LiSnAs (R3m, no. 160) by DFT (r2SCAN) → unit-cell volume (hexagonal axes) 219.6 Å³, number of formula units Z 3
PbTi₂SnSe₆ (P4/mmm, no. 123) by MACE-MPA-0 (machine-learned potential) → unit-cell volume 244.3 Å³, number of atoms in the cell 10